Simulation summary

Compound	Symmetry	Functional	Remark	Result
CFeY2	Immm, no. 71	DFT (PBEsol)	-	unit cell volume (Z = 2) 160.6 Å³; volume per atom 20.07 Å³
CaS2Sn	P4/mmm, no. 123	r2SCAN+rVV10	-	unit cell volume 94.20 Å³; number of atoms in the cell 4; volume per atom 23.55 Å³
ClHKNa	I-4m2, no. 119	DFT (r2SCAN)	-	unit cell volume (16 atoms) 380.4 Å³
Ba2In	P-62m, no. 189	r2SCAN+SOC	-	unit cell volume (9 atoms) 414.0 Å³
BaHf2O7Zn2	I4/mmm, no. 139	DFT (r2SCAN)	-	unit cell volume 305.5 Å³; number of atoms in the cell 24
CTi3	Pnma, no. 62	DFT (r2SCAN)	-	unit cell volume 213.6 Å³; number of atoms in the cell 16; volume per atom 13.35 Å³
TiAuZn	P4mm	HISS	-	unit cell volume 97.27 Å³; number of formula units Z 2
Na2Se5	C2/m, no. 12	r2SCAN+D3(BJ)	-	unit cell volume (14 atoms) 341.5 Å³
S4TeZn5	I-4, no. 82	PET-OMat-S+D3(BJ) (machine-learned potential)	-	unit cell volume 419.7 Å³; number of formula units Z 2
BaMgS2	R-3m	DFT (PBE)	-	unit cell volume (hexagonal axes, 12 atoms) 300.2 Å³
Mg15PdS16	Im-3m	r2SCANh	-	unit cell volume 1120 Å³; number of formula units Z 2
LaPt2GeSb	P4/nmm	PET-OMat-S (machine-learned potential)	-	unit cell volume (10 atoms) 214.5 Å³
Zn3Bi2	Pn-3m	DFT (PBEsol)	-	unit cell volume (10 atoms) 269.1 Å³
PtRhW	I4mm, no. 107	vdW-DF3-opt1	-	unit cell volume (6 atoms) 88.98 Å³
Sc5Co2Cu	I4/mcm	DFT (r2SCAN)	-	unit cell volume (Z = 4) 585.3 Å³
stannite Cu2HgSnSe4	I-42m	HSE12	-	unit cell volume (16 atoms) 396.7 Å³
Co2CuRu	I-4m2, no. 119	DFT (PBEsol)	doubtful	unit cell volume 89.69 Å³; number of atoms in the cell 8
In4N3As	Pmm2	DFT-LDA	-	unit cell volume (Z = 1) 140.5 Å³; volume per atom 17.56 Å³
Gd2NiO5Sr	Immm, no. 71	PET-OMat-S (machine-learned potential)	-	unit cell volume 251.3 Å³; number of atoms in the cell 18
Rh2InTe	P21/c	DFT (r2SCAN)	-	unit cell volume 302.2 Å³; number of formula units Z 4
La2LuO6Y	P3m1, no. 156	DFT (PBE)	-	unit cell volume 150.6 Å³; number of formula units Z 1; volume per atom 15.06 Å³
Al4Cu3Pt	P4/mmm, no. 123	EAM (force field)	doubtful: it relaxed to a cell whose proportions differ from the given one's by over 8%	unit cell volume 118.1 Å³; number of formula units Z 1; volume per atom 14.76 Å³
C4H4N2Br2	P-1, no. 2	r2SCAN+D4	-	unit cell volume 646.1 Å³; number of atoms in the cell 48; volume per atom 13.46 Å³
Ag2Se3Si	P-1, no. 2	r2SCAN+rVV10	-	unit cell volume 270.5 Å³; number of atoms in the cell 12; volume per atom 22.54 Å³